Within r2SCAN+rVV10, cubic CrN (100) with a hexagonal CrSb (10-10) overlayer (remark: this method failed a lab check: work of separation) is found to have a work of separation of 1.01 J m-2. cubic SiGe (110) with an orthorhombic Sb2Se3 (100) overlayer was studied in r2SCAN+rVV10, where its work of separation equals 0.96 J m-2, its minimum distance across the interface d_min equals 2.32 angstrom and its interface dipole equals -0.54 eV. Within r2SCAN+rVV10, the Ru (0001)/YOF (0001) interface (remark: this method failed a lab check: a work of adhesion's change between two substrates) is found to have a work of separation of 0.630 J m-2, a min(W_sep, 2γ_metal) of 0.626 J m-2 and an angle of contact of 144 °. Within r2SCAN+rVV10, trigonal SrZn2P2 (10-11) with an orthorhombic Cu3Sn (001) overlayer (remark: this method failed a lab check: work of separation) is found to have a work of separation of 0.716 J m-2.